According to r2SCAN+D3(BJ), HfSe$_3$TeV in Pm has a net spin moment of 0.21 μB/atom.
At the DFT-HSE06 level, LiMgCl2Br in P21/m shows a smallest interatomic separation of 2.381 angstrom.
At the DFT-HSE06 level, the vacancy-ordered double perovskite Cl$_6$PdRb$_2$ (331) surface (2 Cl termination above RbCl, from the bulk band edges) shows a surface EA of 5.77 eV.
According to DFT-r2SCAN, CuNi$_2$Zn$_3$ in P4/mmm has a dip position in the reflection spectrum of 400 nm and a dip reflectance of 38 %.